Computed values

When LiCaAl3N4 (space group No. 88) is calculated with r2SCAN, the mean Bader charge (Li) is 0.87 e, the mean Bader charge (Ca) is 1.51 e, the mean Bader charge (Al) is 2.47 e and the mean Bader charge (N) is -2.45 e. When TaPd3Au4 (space group No. 12) is calculated with r2SCAN, the mean Bader charge (Ta) is 1.67 e, the mean Bader charge (Pd) is -0.18 e and the mean Bader charge (Au) is -0.28 e. We ran r2SCAN+rVV10 on KCdInCl4 (space group No. 11) and found that its mean Bader charge (K) is 0.86 e, its mean Bader charge (Cd) is 1.11 e, its mean Bader charge (In) is 0.83 e and its mean Bader charge (Cl) is -0.70 e. When Y5Mg4Ga (space group No. 123) is calculated with r2SCAN, the mean Bader charge (Y) is 1.10 e, the mean Bader charge (Mg) is -0.89 e and the mean Bader charge (Ga) is -1.95 e. We ran r2SCAN on MnPd3Ga2 (space group No. 123) and found that its mean Bader charge (Mn) is 0.82 e, its mean Bader charge (Pd) is -0.66 e and its mean Bader charge (Ga) is 0.57 e. When NiAu5Ga4 (space group No. 12) is calculated with r2SCAN, the mean Bader charge (Ni) is -0.38 e, the mean Bader charge (Au) is -0.42 e and the mean Bader charge (Ga) is 0.62 e. When nevskite (BiSe) (space group P-3m1) is calculated with r2SCAN+rVV10, the mean Bader charge (Bi) is 0.76 e and the mean Bader charge (Se) is -0.76 e. When hafnium triselenide (space group No. 11) is calculated with r2SCAN+rVV10, the mean Bader charge (Hf) is 2.03 e and the mean Bader charge (Se) is -0.68 e. When C8H4IMnO3 (space group P212121) is calculated with r2SCAN+rVV10, the mean Bader charge (Mn) is 1.04 e, the mean Bader charge (H) is 0.13 e, the mean Bader charge (C) is 0.24 e, the mean Bader charge (O) is -1.23 e and the mean Bader charge (I) is 0.21 e. We ran r2SCAN+rVV10 on BaCuSiTe3 (space group No. 7) and found that its mean Bader charge (Ba) is 1.42 e, its mean Bader charge (Cu) is 0.16 e, its mean Bader charge (Si) is 0.66 e and its mean Bader charge (Te) is -0.74 e. We ran r2SCAN+rVV10 on Na4Sb3AsSe8 (space group No. 166) and found that its mean Bader charge (Na) is 0.85 e, its mean Bader charge (Sb) is 1.08 e, its mean Bader charge (As) is 0.71 e and its mean Bader charge (Se) is -0.92 e. When BaYMnTe4 (space group No. 11) is calculated with r2SCAN+rVV10, the mean Bader charge (Ba) is 1.41 e, the mean Bader charge (Y) is 1.86 e, the mean Bader charge (Mn) is 0.85 e and the mean Bader charge (Te) is -1.03 e. When C12H8MnN2O4 (space group No. 15) is calculated with r2SCAN+rVV10, the mean Bader charge (N) is -1.35 e, the mean Bader charge (H) is 0.10 e, the mean Bader charge (Mn) is 1.61 e, the mean Bader charge (C) is 0.46 e and the mean Bader charge (O) is -1.29 e. We ran r2SCAN+U on VO (space group Pmmn) and found that its mean Bader charge (V) is 1.47 e and its mean Bader charge (O) is -1.47 e. We ran r2SCAN on LiYbPd2Sn4 (space group Amm2) and found that its mean Bader charge (Li) is 0.89 e, its mean Bader charge (Yb) is 1.38 e, its mean Bader charge (Pd) is -1.00 e and its mean Bader charge (Sn) is -0.07 e. When Ca10(PO4)6Te (space group No. 147) is calculated with r2SCAN, the mean Bader charge (Ca) is 1.64 e, the mean Bader charge (P) is 3.87 e, the mean Bader charge (O) is -1.59 e and the mean Bader charge (Te) is -1.39 e. We ran r2SCAN on Sr3PtSn3 (space group No. 12) and found that its mean Bader charge (Sr) is 1.35 e, its mean Bader charge (Pt) is -1.50 e and its mean Bader charge (Sn) is -0.85 e. When C18H8F16I2N4 (space group No. 2) is calculated with r2SCAN+rVV10, the mean Bader charge (C) is 0.72 e, the mean Bader charge (H) is 0.10 e, the mean Bader charge (N) is -0.89 e, the mean Bader charge (I) is 0.23 e and the mean Bader charge (F) is -0.66 e. We ran r2SCAN+rVV10 on Cu3SbTe4 (space group No. 121) and found that its mean Bader charge (Cu) is 0.20 e, its mean Bader charge (Sb) is 0.49 e and its mean Bader charge (Te) is -0.27 e. When LaPd3Sb2 (space group No. 12) is calculated with r2SCAN, the mean Bader charge (La) is 1.61 e, the mean Bader charge (Pd) is -0.49 e and the mean Bader charge (Sb) is -0.07 e. When Pd14InGa (space group P4/mmm) is calculated with r2SCAN, the mean Bader charge (Pd) is -0.11 e, the mean Bader charge (In) is 0.89 e and the mean Bader charge (Ga) is 0.71 e. When YHf2B6 (space group No. 191) is calculated with r2SCAN, the mean Bader charge (Y) is 1.58 e, the mean Bader charge (Hf) is 1.69 e and the mean Bader charge (B) is -0.83 e. We ran r2SCAN on calcium borohydride borate (space group No. 36) and found that its mean Bader charge (Ca) is 1.63 e, its mean Bader charge (H) is -0.66 e, its mean Bader charge (B) is 1.95 e and its mean Bader charge (O) is -1.60 e. We ran r2SCAN on La2Au3In (space group No. 69) and found that its mean Bader charge (La) is 1.57 e, its mean Bader charge (Au) is -1.01 e and its mean Bader charge (In) is -0.11 e.